formula; symmetry; functional; result
Nb3Si2; P4/mbm; r2SCAN meta-GGA; cell volume (10 atoms) 158.7 Å³
marcasite-type ruthenium diarsenide; -; r2SCAN meta-GGA; unit-cell volume (Z = 2) 101.2 Å³
Au3Hg; P-3m1; r2SCAN meta-GGA; volume of the unit cell (Z = 1) 74.36 Å³
G-phase Mg6Ni16Si7; -; r2SCAN meta-GGA; "unit cell volume 1407 Å³; number of formula units Z 4; volume per atom 12.13 Å³"
CoCrP; Pnma; r2SCAN meta-GGA; "cell volume V (Z = 4) 137.9 Å³; volume per atom 11.49 Å³"
Ge2IrPt; Pmc2_1; PET-OMat-S (machine-learned potential); "unit cell volume 130.9 Å³; number of formula units Z 2"
XeBr2; I4/mmm; r2SCAN+D4; unit cell volume (6 atoms) 286.1 Å³
RbTbCdBr6; P-31c; r2SCAN+rVV10; "unit-cell volume 653.6 Å³; number of atoms in the cell 18"
Ta2SnPbS4; P-6m2; PET-MAD-S 1.6 (machine-learned potential); "cell volume V 345.4 Å³; number of formula units Z 2"
lead tellurite (PbTeO3); P2_1/m; GGA-PBEsol; conventional cell volume (Z = 2) 170.6 Å³
ReO2F; P4/mmm; r2SCAN+rVV10; volume of the conventional unit cell (4 atoms) 55.88 Å³
Br6Cs2Ge; Fm-3m; PET-OMAD-S+D3(BJ) (machine-learned potential); volume of the conventional unit cell (36 atoms) 1099 Å³
CoNi4Ti5; P4/mmm; r2SCAN meta-GGA; "volume of the unit cell 134.3 Å³; number of atoms in the cell 10; volume per atom 13.43 Å³"
AlGa2InN2P2; Pm; GGA-PBEsol; cell volume V (16 atoms) 264.9 Å³
Br6SbTl3; Fm-3m; WC; "conventional cell volume (Z = 4) 1498 Å³; volume per atom 37.45 Å³"
Ga3P2As; I-4m2; PET-OMat-S (machine-learned potential); cell volume (12 atoms) 261.6 Å³